DFT results

Formula	Symmetry	System	Functional	Remark	Result
PbPa₂Se₆	P-31m	-	r2SCAN+rVV10	-	selenium 4p occupation number per atom 4.3; occupied Se 4p band center relative to the valence band maximum -2.29 eV
KTlCl2	Fm-3m	(110) surface, 5.3 Å film	TASK	doubtful	computed band gap 5.9 eV